Simulation summary

## monoclinic BaAg2SiSe2S2 [C2]
HSE06 + spin-orbit coupling results
thermopower S (undoped, best-conducting direction, 900 K): -233 uV/K
zero-doping Seebeck coefficient at 900 K in the second most conductive principal direction: -166 uV/K
intrinsic S at T = 900 K along the principal axis with the smallest σ: -185 uV/K